Simulation summary

Task: estimate the PBEsol result for KTlI₂ (space group R3m).
Answer: volume of the unit cell (hexagonal axes) 507.6 Å³ and number of formula units Z 3

Q: What does r2SCAN give for SnSi₂ (space group Imm2)?
A: The unit cell volume (Z = 4) is 294.7 Å³.

Q: What does r2SCAN give for Zr2WIn (space group P4/mmm)?
A: The unit-cell volume (Z = 1) is 82.00 Å³.

Task: estimate the MACE-MPA-0 (machine-learned potential) result for MnCoBi3 (space group Cmmm).
Answer: unit-cell volume (20 atoms) 489.1 Å³ and volume per atom 24.46 Å³

Q: What does r2SCAN give for Y2Sc3N5 (space group C2/m)?
A: The unit cell volume is 255.8 Å³, the number of formula units Z is 2 and the volume per atom is 12.79 Å³.

Q: What does SevenNet-l3i5+D3(BJ) (machine-learned potential) give for In₆NP₄As (space group R3)?
A: The unit cell volume (hexagonal axes) is 855.3 Å³ and the number of atoms in the cell is 36.

Q: What does SevenNet-0 (machine-learned potential) give for LaAuO₂ (space group R3̄m)?
A: The unit cell volume (hexagonal axes, Z = 3) is 236.7 Å³.

Task: estimate the r2SCAN result for Ni₂CuZn₅ (space group I4/mmm).
Answer: cell volume V 196.6 Å³, number of formula units Z 2 and volume per atom 12.29 Å³

Task: estimate the r²SCAN+rVV10 result for BC₃₅N₂ (space group Cm).
Answer: volume of the conventional unit cell (Z = 4) 1347 Å³

Task: estimate the r2SCAN result for V₁₁Cr (space group Cmmm).
Answer: volume of the conventional unit cell 318.0 Å³ and number of atoms in the cell 24

Task: estimate the r2SCAN result for La2InTe (space group P4/mmm).
Answer: unit cell volume (4 atoms) 140.1 Å³

Task: estimate the r2SCAN result for Mg₆PtAl₂ (space group P6̄2m).
Answer: unit cell volume 174.2 Å³, number of formula units Z 1 and volume per atom 19.35 Å³